DFT results

Formula	Space group	Method	Result
SnPbSi6	R3m	GFN1-xTB (tight binding)	cell volume (hexagonal axes) 591.0 Å³; number of formula units Z 3; volume per atom 24.63 Å³
MnPtNi$_6$	P4/mmm, tetragonal	GGA-PBE	unit-cell volume (8 atoms) 94.45 Å³
Al$_2$PAs	P$\bar{4}$m2, tetragonal	r²SCAN	unit cell volume 86.54 Å³; number of formula units Z 1
BeCd$_4$Se$_3$Te$_2$	Imm2, orthorhombic	HSE	volume of the unit cell 573.8 Å³; number of formula units Z 2; volume per atom 28.69 Å³
Fe2AlB2	Cmmm	SevenNet-l3i5 (machine-learned potential)	unit-cell volume (Z = 2) 92.45 Å³; volume per atom 9.245 Å³
Li2SnS3	C2/c	r2SCAN+rVV10	cell volume (Z = 8) 862.1 Å³
Lu$_4$S$_5$O$_3$	Cm, monoclinic	GGA-PBEsol	unit cell volume (24 atoms) 440.6 Å³; volume per atom 18.36 Å³
CaMg$_5$Sn$_6$	C2/m, monoclinic	r²SCAN	unit cell volume (Z = 2) 580.1 Å³
RbKNaAgF$_6$	F$\bar{4}$3m, cubic	SOGGA	cell volume V (40 atoms) 628.9 Å³
ZrPtGe$_2$	Pmn2$_1$, orthorhombic	PET-OMat-S (machine-learned potential)	volume of the conventional unit cell 144.7 Å³; number of formula units Z 2
NbS$_2$	C2/m, monoclinic	rVV10	cell volume V (6 atoms) 119.5 Å³
MnCu2Al Heusler alloy	Fm-3m	DFT-LDA	volume of the unit cell (16 atoms) 191.7 Å³
Ba$_2$AgAuIn	Pmmm, orthorhombic	PET-MAD-S 1.6 (machine-learned potential)	unit cell volume 313.2 Å³; number of atoms in the cell 10; volume per atom 31.32 Å³
BiSbSi2O7	C2	GGA-PBEsol	cell volume V (Z = 2) 298.3 Å³
TaVN$_2$	P321, trigonal	PET-OMAD-S (machine-learned potential)	unit cell volume 123.3 Å³; number of formula units Z 3
SrAl$_2$Ge$_2$O$_8$	P$\bar{3}$, trigonal	HSE	unit cell volume 190.7 Å³; number of formula units Z 1; volume per atom 14.67 Å³
cubic SrSnO3	Pm-3m	MACE-MPA-0 (machine-learned potential)	unit cell volume (Z = 1) 69.38 Å³
NiAsO3	P-1	r2SCAN+U	unit-cell volume 238.0 Å³; number of formula units Z 4; volume per atom 11.90 Å³
Pd2Au3In2Si3	P2/m	PET-OMat-S (machine-learned potential)	volume of the conventional unit cell 184.1 Å³; number of formula units Z 1
YCu2O4	I41/a	r²SCAN	cell volume (28 atoms) 304.2 Å³
Ag2ZnSiS2Se2	Fmm2	r2SCAN+SOC	unit cell volume (32 atoms) 716.7 Å³
ZnMgSe2	Pmc21	HSE	cell volume V (8 atoms) 197.7 Å³
Rb3Sc2CrTe6	C2/m	r2SCAN+rVV10	cell volume 783.1 Å³; number of formula units Z 2; volume per atom 32.63 Å³
hcp Rh	P63/mmc	GGA-PBE	unit cell volume (2 atoms) 28.20 Å³